First-principles data

We ran DFT (r2SCAN) on Mg₈Rh₄B (magnesium rhodium boride) (Fd3̄m) and found that its Rh 4d partial density of states at the Fermi level per eV per Rh atom is 0.38 and its B 2p partial density of states at the Fermi level per eV per B atom is 0.44.
When intermetallic MoPt₉In₂ (P4/mmm) is calculated with DFT (r2SCAN), the Mo 4d partial density of states at the Fermi level per eV per Mo atom is 0.83, the Pt 5d partial density of states at the Fermi level per eV per Pt atom is 0.44, the In 5s partial density of states at the Fermi level per eV per In atom is 0.031 and the In 5p partial density of states at the Fermi level per eV per In atom is 0.092.